LaPt₅Sb [R-3, no. 148]; DFT (r2SCAN); DOS at the Fermi level 0.41 per eV per atom
LaCo₃Sn₂ [P6₃/mmc, no. 194]; DFT (r2SCAN); DOS at the Fermi level 0.76 per eV per atom
La2AuAl2 [C2/m]; DFT (r2SCAN); DOS at the Fermi level 0.79 per eV per atom
Sr₂MgGa₄Sn₃ [P-4m2, no. 115]; DFT (r2SCAN); DOS at the Fermi level 0.31 per eV per atom
CaNiAg [Imma, no. 74]; DFT (r2SCAN); DOS at the Fermi level 0.43 per eV per atom
Y₂CrC₂ [C2/m, no. 12]; DFT (r2SCAN); DOS at the Fermi level 0.43 per eV per atom
Ca₂Mg₃Ag [P6₃/mmc, no. 194]; DFT (r2SCAN); DOS at the Fermi level 0.66 per eV per atom
Ni₂B [P-1, no. 2]; DFT (r2SCAN); DOS at the Fermi level 0.45 per eV per atom